{"compound": "antiperovskite La3InN", "space_group": "Pm-3m", "method": "r²SCAN", "unit cell volume [Å³]": 135.8, "number of formula units Z": 1, "volume per atom [Å³]": 27.16}
{"compound": "lutetium tantalate", "space_group": "P2₁/c", "method": "PBE", "unit cell volume [Å³]": 302.6, "number of atoms in the cell": 24, "volume per atom [Å³]": 12.61}
{"compound": "Ti₂TaGe₃ (titanium tantalum germanide)", "space_group": "P2/m", "method": "optB88-vdW", "unit cell volume [Å³]": 99.72, "number of formula units Z": 1}
{"compound": "TlInP₂ (thallium indium phosphide)", "space_group": "R3m", "method": "PBEsol", "unit cell volume (hexagonal axes) [Å³]": 314.9, "number of formula units Z": 3}
{"compound": "Be₂SeTe", "space_group": "I4̄2d", "method": "SevenNet-0 (machine-learned potential)", "unit cell volume [Å³]": 320.8, "number of formula units Z": 4}
{"compound": "La₃AsTe₃", "space_group": "P2₁3", "method": "r²SCAN", "unit cell volume [Å³]": 877.8, "number of formula units Z": 4}
{"compound": "wurtzite aluminum antimonide", "method": "optB88-vdW", "unit cell volume (Z = 2) [Å³]": 120.9}
{"compound": "PbBiO2Cl", "space_group": "Cmcm", "method": "r²SCAN", "unit cell volume [Å³]": 394.8, "number of atoms in the cell": 20}
{"compound": "Zn₆HgSe₃Te₄", "space_group": "R3m", "method": "HISS", "unit cell volume (hexagonal axes) [Å³]": 1126, "number of formula units Z": 3, "volume per atom [Å³]": 26.81}
{"compound": "Ag2IBr", "space_group": "P4/mmm", "method": "PBE", "unit cell volume [Å³]": 108.4, "number of atoms in the cell": 4}
{"compound": "HfZr₂TaN₄ (hafnium zirconium tantalum nitride)", "space_group": "P3m1", "method": "rev-vdW-DF2", "unit cell volume (8 atoms) [Å³]": 91.66}
{"compound": "ordered Zr₀.₇₅Ti₀.₂₅S₂", "space_group": "P4̄3m", "method": "r²SCAN", "unit cell volume [Å³]": 242.3, "number of atoms in the cell": 12}
{"compound": "In2GaAs2Sb", "space_group": "I-4m2", "method": "MACE-MPA-0 (machine-learned potential)", "unit cell volume [Å³]": 357.6, "number of formula units Z": 2}
{"compound": "Ca₃InNSb₂", "space_group": "Immm", "method": "MS1", "unit cell volume [Å³]": 355.1, "number of atoms in the cell": 14}
{"compound": "TaAl₂ intermetallic", "space_group": "Pnma", "method": "PBEsol", "unit cell volume [Å³]": 191.4, "number of atoms in the cell": 12}
{"compound": "In₂AlGaP₂As₂", "space_group": "Pm", "method": "PBEsol", "unit cell volume [Å³]": 191.2, "number of atoms in the cell": 8}
{"compound": "Ag₈CuBi₃ intermetallic", "space_group": "P3m1", "method": "PBEsol", "unit cell volume (Z = 1) [Å³]": 242.0}
{"compound": "LiNbO3-type ZnSnO3", "space_group": "R3c", "method": "PET-OMat-S (machine-learned potential)", "unit cell volume (hexagonal axes) [Å³]": 352.6, "number of atoms in the cell": 30, "volume per atom [Å³]": 11.75}
{"compound": "tetragonal PbTiO3", "space_group": "P4mm", "method": "mBEEF", "remark": "doubtful: it relaxed to a cell whose proportions differ from the given one's by over 8%", "unit cell volume (Z = 1) [Å³]": 69.98}
{"compound": "silicon carbide", "space_group": "Ama2", "method": "LDA", "unit cell volume (Z = 8) [Å³]": 172.5}
{"compound": "PbMnF6", "space_group": "R-3", "method": "HSE06", "unit cell volume (hexagonal axes, Z = 3) [Å³]": 410.2, "volume per atom [Å³]": 17.09}
{"compound": "As2TeSe6", "space_group": "C2/m", "method": "r2SCAN+rVV10", "unit cell volume (18 atoms) [Å³]": 437.2, "volume per atom [Å³]": 24.29}
{"compound": "metallic lead", "space_group": "Im3̄m", "method": "SevenNet-l3i5 (machine-learned potential)", "unit cell volume (2 atoms) [Å³]": 64.09}
{"compound": "Hf₃Zr₉O₄ (hafnium zirconium oxide)", "space_group": "R32", "method": "r²SCAN", "unit cell volume (hexagonal axes) [Å³]": 852.5, "number of formula units Z": 3, "volume per atom [Å³]": 17.76}